Simulation summary

- tetragonal NbPd₃(112) on top of orthorhombic Cu₃Sn(100): r²SCAN+rVV10 ideal work of separation (W_sep) 3.46 J/m^2, shortest interatomic distance across the interface 2.66 Å, junction contact potential 0.21 eV
- Zr2Nb2CoIrSi4 (C222): r2SCAN meta-GGA electronic DOS in a window of about ±0.2 eV centered on the Fermi energy 0.718 states/eV per atom, spin polarization near the Fermi level 2.63 %, maximum spin magnetic moment on a single atom 1.495 μ_B